1. NbAs (I4₁md): mBEEF cell volume V 136.2 Å³, number of formula units Z 4